{"compound": "CTi2Tl", "space_group": "#194", "method": "r2SCAN", "net magnetic moment [μB/formula unit]": 0.00}
{"compound": "RbFeS2", "space_group": "C2/c", "method": "PBE", "net magnetic moment [μB/formula unit]": 0.00}
{"compound": "InO4Os", "space_group": "#14", "method": "LDA", "net magnetic moment [μB/formula unit]": 0.00}
{"compound": "BaBrO2Sb", "space_group": "#63", "method": "r2SCAN+rVV10", "net magnetic moment [μB/formula unit]": 0.00}
{"compound": "Co4Ni2PdPt5", "space_group": "#44", "method": "r2SCAN+rVV10", "remark": "another spin order may be lower", "net magnetic moment [μB/formula unit]": 12.58}
{"compound": "MgPtSn2", "space_group": "#164", "method": "r2SCAN", "net magnetic moment [μB/formula unit]": 0.00}
{"compound": "Mg4NbRh5", "space_group": "#83", "method": "r2SCAN", "net magnetic moment [μB/formula unit]": 0.00}
{"compound": "chalcopyrite BeCN2", "space_group": "I-42d", "method": "r2SCAN", "net magnetic moment [μB/formula unit]": 0.00}